First-principles data

YbPtGe [Pnma]; r²SCAN+rVV10; unit cell volume (Z = 4): 226.0 Å³; volume per atom: 18.83 Å³
InAl₂NAs₂ [I-4m2]; DFT-PBEsol; unit cell volume: 227.6 Å³; number of atoms in the cell: 12
quartz-type BPO4 [P3121]; DFT-PBE; unit cell volume: 180.2 Å³; number of formula units Z: 3
KMnBr₄ [P-1]; r²SCAN+U+rVV10; unit cell volume: 361.0 Å³; number of atoms in the cell: 12